According to hybrid DFT (HSE06), Be3ZnTe3S [#160] (Cm site ordering, fraction of unlike pairs = 50%) has a cell volume per atom of 21.7 A^3/atom.